Computed values

[r2SCAN] Cu8TeS4 in Cm: energy above hull = 75 meV/atom, cohesive energy = 3.63 eV/atom, states at Fermi level = 0.41 per eV per atom, unenhanced Sommerfeld coefficient = 12.5 mJ/(mol K²), density = 5.44 g/cm³, formation energy with spin-orbit coupling = -0.146 eV/atom
[r2SCAN] Y4In3Ga in Pmm2: energy above hull = 17 meV/atom, cohesive energy = 3.95 eV/atom, states at Fermi level = 0.60 per eV per atom, unenhanced Sommerfeld coefficient = 11.36 mJ/(mol K²), density = 5.87 g/cm³
[r²SCAN+rVV10] NiV2S5 in Cmcm: energy above hull = 103 meV/atom, cohesive energy = 4.62 eV/atom, states at Fermi level = 0.15 per eV per atom, unenhanced Sommerfeld coefficient = 2.80 mJ/(mol K²), density = 3.80 g/cm³
[r²SCAN+rVV10] La4AsTe2S in P2/m: energy above hull = 7 meV/atom, cohesive energy = 5.53 eV/atom, states at Fermi level = 0.44 per eV per atom, unenhanced Sommerfeld coefficient = 8.32 mJ/(mol K²), density = 6.26 g/cm³, formation energy with spin-orbit coupling = -2.022 eV/atom
[r2SCAN] Y3Fe2B2N3 in I4/mmm: energy above hull = 29 meV/atom, cohesive energy = 6.11 eV/atom, states at Fermi level = 0.28 per eV per atom, unenhanced Sommerfeld coefficient = 6.7 mJ/(mol K²), density = 6.02 g/cm³
[r2SCAN] BaPd6Ga12 in R-3m: energy above hull = 42 meV/atom, cohesive energy = 3.71 eV/atom, states at Fermi level = 0.26 per eV per atom, unenhanced Sommerfeld coefficient = 11.8 mJ/(mol K²), density = 8.04 g/cm³
[r2SCAN] Ti2NbTe in P4/mmm: energy above hull = 65 meV/atom, cohesive energy = 4.90 eV/atom, states at Fermi level = 0.67 per eV per atom, unenhanced Sommerfeld coefficient = 6.32 mJ/(mol K²), density = 7.19 g/cm³, formation energy with spin-orbit coupling = -0.372 eV/atom
[r2SCAN] SrLaSi2 in Amm2: energy above hull = 34 meV/atom, cohesive energy = 4.41 eV/atom, states at Fermi level = 0.50 per eV per atom, unenhanced Sommerfeld coefficient = 4.76 mJ/(mol K²), density = 4.41 g/cm³
[r2SCAN] SrTiAsO in P63mc: energy above hull = 110 meV/atom, cohesive energy = 5.10 eV/atom, states at Fermi level = 0.19 per eV per atom, unenhanced Sommerfeld coefficient = 1.84 mJ/(mol K²), density = 4.37 g/cm³
[r2SCAN] LaMgCuAg in F-43m: energy above hull = 75 meV/atom, cohesive energy = 3.26 eV/atom, states at Fermi level = 1.07 per eV per atom, unenhanced Sommerfeld coefficient = 10.12 mJ/(mol K²), density = 6.29 g/cm³
[r2SCAN] Ce2CoRu3 in R-3m: energy above hull = 78 meV/atom, cohesive energy = 5.52 eV/atom, states at Fermi level = 1.07 per eV per atom, unenhanced Sommerfeld coefficient = 15.06 mJ/(mol K²), density = 10.33 g/cm³
[r2SCAN] Mg3Pt3Al2 in P63/mcm: energy above hull = 74 meV/atom, cohesive energy = 4.52 eV/atom, states at Fermi level = 0.30 per eV per atom, unenhanced Sommerfeld coefficient = 5.68 mJ/(mol K²), density = 8.96 g/cm³, formation energy with spin-orbit coupling = -0.824 eV/atom
[r2SCAN] VRh2Au2 in I4/mmm: energy above hull = 78 meV/atom, cohesive energy = 4.66 eV/atom, states at Fermi level = 0.67 per eV per atom, unenhanced Sommerfeld coefficient = 7.90 mJ/(mol K²), density = 14.21 g/cm³, formation energy with spin-orbit coupling = -0.188 eV/atom
[r2SCAN] Mo2CoRh5 in Amm2: energy above hull = 24 meV/atom, cohesive energy = 5.60 eV/atom, states at Fermi level = 0.70 per eV per atom, unenhanced Sommerfeld coefficient = 13.20 mJ/(mol K²), density = 11.58 g/cm³
[r2SCAN] Ba6RhAg3 in P21/c: energy above hull = 42 meV/atom, cohesive energy = 2.83 eV/atom, states at Fermi level = 0.70 per eV per atom, unenhanced Sommerfeld coefficient = 16.6 mJ/(mol K²), density = 4.97 g/cm³
[r2SCAN] Ga3Al in Imm2: energy above hull = 144 meV/atom, cohesive energy = 2.88 eV/atom, states at Fermi level = 0.38 per eV per atom, unenhanced Sommerfeld coefficient = 3.56 mJ/(mol K²), density = 5.65 g/cm³
[r2SCAN] orthorhombic dinickel germanide (Ni2Ge): energy above hull = 3 meV/atom, cohesive energy = 4.65 eV/atom, states at Fermi level = 0.51 per eV per atom, unenhanced Sommerfeld coefficient = 3.60 mJ/(mol K²), density = 9.10 g/cm³
[r²SCAN+rVV10] HfI3 (hafnium triiodide) in P63/mcm: energy above hull = 0.0 meV/atom, cohesive energy = 3.76 eV/atom, states at Fermi level = 0.33 per eV per atom, unenhanced Sommerfeld coefficient = 3.16 mJ/(mol K²), density = 6.26 g/cm³, formation energy with spin-orbit coupling = -0.983 eV/atom
[r2SCAN] Pd8Zn in I4/mmm: energy above hull = 0.0 meV/atom, cohesive energy = 3.97 eV/atom, states at Fermi level = 1.39 per eV per atom, unenhanced Sommerfeld coefficient = 29.61 mJ/(mol K²), density = 11.49 g/cm³
[r2SCAN] AgTi6S12 in C2/m: energy above hull = 0.0 meV/atom, cohesive energy = 4.92 eV/atom, states at Fermi level = 0.36 per eV per atom, unenhanced Sommerfeld coefficient = 16.3 mJ/(mol K²), density = 3.36 g/cm³
[r2SCAN] Sc2MnCo3 in P63/mmc: energy above hull = 29 meV/atom, cohesive energy = 4.50 eV/atom, states at Fermi level = 0.65 per eV per atom, unenhanced Sommerfeld coefficient = 9.18 mJ/(mol K²), density = 6.19 g/cm³
[r2SCAN] NbCo2Ni in P4/mmm: energy above hull = 38 meV/atom, cohesive energy = 5.23 eV/atom, states at Fermi level = 0.30 per eV per atom, unenhanced Sommerfeld coefficient = 2.80 mJ/(mol K²), density = 9.42 g/cm³
[r2SCAN] WNi8Pt3 in Pm: energy above hull = 85 meV/atom, cohesive energy = 5.23 eV/atom, states at Fermi level = 0.89 per eV per atom, unenhanced Sommerfeld coefficient = 25.2 mJ/(mol K²), density = 13.85 g/cm³, formation energy with spin-orbit coupling = -0.036 eV/atom
[r2SCAN] Fe5Ni2Ir in I4/mmm: energy above hull = 64 meV/atom, cohesive energy = 5.04 eV/atom, states at Fermi level = 0.77 per eV per atom, unenhanced Sommerfeld coefficient = 14.48 mJ/(mol K²), density = 10.04 g/cm³, formation energy with spin-orbit coupling = -0.069 eV/atom
[r²SCAN+U] rutile MoO2 in P42/mnm: energy above hull = 0.0 meV/atom, states at Fermi level = 0.10 per eV per atom, unenhanced Sommerfeld coefficient = 0.69 mJ/(mol K²), density = 6.13 g/cm³; vs experiment: MoO2 (P21/c): density 6.47 g/cm³ (given as specific gravity)
[r2SCAN] Ti3Cu4Zn2 in Cccm: energy above hull = 28 meV/atom, cohesive energy = 3.78 eV/atom, states at Fermi level = 0.39 per eV per atom, unenhanced Sommerfeld coefficient = 8.37 mJ/(mol K²), density = 7.27 g/cm³
[r2SCAN] Nb6VW in Amm2: energy above hull = 38 meV/atom, cohesive energy = 6.40 eV/atom, states at Fermi level = 0.97 per eV per atom, unenhanced Sommerfeld coefficient = 18.32 mJ/(mol K²), density = 9.51 g/cm³, formation energy with spin-orbit coupling = 0.009 eV/atom
[r2SCAN] Ba2Pd3InGa4 in P-4m2: energy above hull = 66 meV/atom, cohesive energy = 3.64 eV/atom, states at Fermi level = 0.68 per eV per atom, unenhanced Sommerfeld coefficient = 16.1 mJ/(mol K²), density = 7.36 g/cm³
[r2SCAN] LaMgAg in P-6m2: energy above hull = 78 meV/atom, cohesive energy = 3.03 eV/atom, states at Fermi level = 0.60 per eV per atom, unenhanced Sommerfeld coefficient = 4.26 mJ/(mol K²), density = 5.80 g/cm³
[r2SCAN] Na5AmO4 in Immm: energy above hull = 42 meV/atom, cohesive energy = 3.72 eV/atom, states at Fermi level = 0.03 per eV per atom, unenhanced Sommerfeld coefficient = 0.7 mJ/(mol K²), density = 4.71 g/cm³, formation energy with spin-orbit coupling = -1.831 eV/atom
[r2SCAN] SrCa2Ag6 in P6/mmm: energy above hull = 35 meV/atom, cohesive energy = 2.82 eV/atom, states at Fermi level = 0.35 per eV per atom, unenhanced Sommerfeld coefficient = 7.38 mJ/(mol K²), density = 6.16 g/cm³
[r2SCAN] EuNiN in P42/mmc: energy above hull = 0.0 meV/atom, cohesive energy = 4.70 eV/atom, states at Fermi level = 0.89 per eV per atom, unenhanced Sommerfeld coefficient = 6.30 mJ/(mol K²), density = 8.00 g/cm³